## Li2ZnSnS2Se2 (C2)
r²SCAN results
mean distance from Li to its 4 nearest neighbours: 2.468 Å